| Compound | Space group | Case | Functional | Remark | Result |
|---|---|---|---|---|---|
| CaPtAu3 intermetallic | Cmcm | - | r2SCAN | - | N_3d(EF) of Ca in states/(eV·Ca atom) 0.16; N_5d(EF) of Pt in states/(eV·Pt atom) 0.44; N_5d(EF) of Au in states/(eV·Au atom) 0.093 |
| SnSSe | C2/m | ultrathin sheet, 1 layer | r²SCAN+D3(BJ) | - | cleavage energy Ecl 0.3 J m⁻² |
| melt-quenched amorphous Ge6Si15As33Se46 | - | - | a learned potential | - | ρ_mass 3.820 g/cm3; atomic number density 33.046 atoms/nm³; average CN 2.755 |
| Co(C10H8N2)(C2O4) | C2 | - | r²SCAN+rVV10 | - | net magnetization 0.0 μ_B/atom |
| BaCu4As2 | R-3m | holes | r²SCAN+SOC | The undoped crystal's own electrons and holes change the coefficient by 10 μV/K or more up to 10²¹ per cm³ at 300 K, up to 10²¹ at 600 K and up to 10²¹ at 900 K, and the second set's often at heavier doping and lower temperature too. Those values, of which some even have their sign reversed, hang on the overlap, and on giving electrons and holes the same relaxation time. r2SCAN can close a real gap | thermoelectric power at room temperature and a carrier density of 1e+18 cm⁻³ -5 μV/K; thermoelectric power at room temperature and a carrier density of 1e+19 cm⁻³ -5 μV/K; thermoelectric power at room temperature and a carrier density of 1e+20 cm⁻³ -4 μV/K |
| Cs2BeHfSe4 | Fddd | - | r²SCAN+rVV10 | - | magnitude of the Be quadrupole coupling constant 0.096 MHz; highest nuclear quadrupole resonance frequency of beryllium 0.048 MHz; electric field gradient Vzz at Hf -12.4 ×10²¹ V/m²; Hf-site field-gradient asymmetry parameter 0.20; magnitude of the Hf quadrupole coupling constant 1011 MHz; highest nuclear quadrupole resonance frequency of hafnium 216 MHz |
| Sc2GeSe4 | Fd-3m | mobile holes (h⁺) | HSE06+SOC | - | thermoelectric power at 900 K and a carrier density of 1e+18 cm⁻³ 640 μV/K; thermoelectric power at 900 K and a carrier density of 1e+19 cm⁻³ 532 μV/K; thermoelectric power at 900 K and a carrier density of 1e+20 cm⁻³ 336 μV/K; thermoelectric power at 900 K and a carrier density of 1e+21 cm⁻³ 142 μV/K |
| Sc4NiPd2Ag intermetallic | R-3m | - | r2SCAN | - | CIELAB lightness 69; redness (a*) 6; CIE 1976 b* coordinate 14; chroma in the CIE L*a*b* colour space 15 |